With SevenNet-l3i5 (machine-learned potential), we obtain for Mg2GeZnO4 [R3m, no. 160] a volume of the conventional unit cell (hexagonal axes) of 254.9 Å³, a number of formula units Z of 3 and a volume per atom of 10.62 Å³.

With r²SCAN+D4, we obtain for orthorhombic Bi2Se3 a volume of the conventional unit cell (20 atoms) of 575.2 Å³.

Calculations on ZnHgCdTe3 [P3m1, no. 156] with MACE-MPA-0 (machine-learned potential) yield a volume of the conventional unit cell of 207.1 Å³, a number of atoms in the cell of 6 and a volume per atom of 34.52 Å³.

Calculations on La3Mg4 [I4/mmm] with r²SCAN yield a volume of the conventional unit cell of 411.7 Å³ and a number of atoms in the cell of 14.

With r²SCAN, we obtain for K3Ni3GeTa3O17 [P3m1, no. 156] a volume of the conventional unit cell of 295.9 Å³ and a number of formula units Z of 1.

With PET-OMat-S (machine-learned potential), we obtain for Co3Ti3GeSi2 [P-62m, no. 189] a volume of the conventional unit cell (9 atoms) of 119.5 Å³.

Calculations on CuPdC [P-1, no. 2] with r²SCAN yield a volume of the conventional unit cell (48 atoms) of 565.9 Å³.

With r²SCAN+rVV10, we obtain for K2GeSe3 [P-1, no. 2] a volume of the conventional unit cell of 368.6 Å³ and a number of formula units Z of 2.

With r²SCAN+rVV10, we obtain for Ga3Ag2Cl13 [Cm, no. 8] a volume of the conventional unit cell of 985.7 Å³ and a number of formula units Z of 2.

With r²SCAN+rVV10, we obtain for In3Te [R-3m, no. 166] a volume of the conventional unit cell (hexagonal axes, Z = 3) of 345.4 Å³.

With r²SCAN, we obtain for Sr4SeS3 [C2/m, no. 12] a volume of the conventional unit cell of 454.2 Å³ and a number of formula units Z of 2.

With r²SCAN+U, we obtain for CsNa2CeI6 [R3] a volume of the conventional unit cell (hexagonal axes) of 1364 Å³ and a number of formula units Z of 3.

With r²SCAN, we obtain for VBaSe4 [P2_1/c, no. 14] a volume of the conventional unit cell (Z = 4) of 739.7 Å³.

With SevenNet-0 (machine-learned potential), we obtain for Cd4Se3Te [P3m1, no. 156] a volume of the conventional unit cell of 251.7 Å³ and a number of atoms in the cell of 8.

Calculations on CuSeO4 [Cmcm, no. 63] with PBE+U yield a volume of the conventional unit cell (Z = 4) of 303.1 Å³ and a volume per atom of 12.63 Å³.

Calculations on wurtzite MgTe with PBE+SOC yield a volume of the conventional unit cell (4 atoms) of 138.0 Å³.

Calculations on CoSc(BO3)2 [R-3] with r²SCAN yield a volume of the conventional unit cell (hexagonal axes) of 266.7 Å³ and a number of atoms in the cell of 30.

Calculations on SnHfO3 [R-3, no. 148] with HSE06 yield a volume of the conventional unit cell (hexagonal axes, 30 atoms) of 584.7 Å³.

Calculations on Ga4Ir5La2 [Fmmm, no. 69] with r²SCAN yield a volume of the conventional unit cell (44 atoms) of 825.4 Å³ and a volume per atom of 18.76 Å³.

Calculations on Al2In3P5 [Cm, no. 8] with PET-MAD-S 1.6 (machine-learned potential) yield a volume of the conventional unit cell of 469.4 Å³, a number of formula units Z of 2 and a volume per atom of 23.47 Å³.

With r²SCAN+rVV10, we obtain for C18H18N2O [P-1, no. 2] a volume of the conventional unit cell (78 atoms) of 695.8 Å³.

Calculations on LiLaY2TiO7 [P21] with r²SCAN yield a volume of the conventional unit cell of 303.1 Å³ and a number of atoms in the cell of 24.

With PBE+U, we obtain for NiCoSm2O6 [P2_1/c, no. 14] a volume of the conventional unit cell (Z = 2) of 225.8 Å³ and a volume per atom of 11.29 Å³.

With r²SCAN, we obtain for Sn4Pd3Zr4 [P-43m, no. 215] a volume of the conventional unit cell of 245.5 Å³ and a number of formula units Z of 1.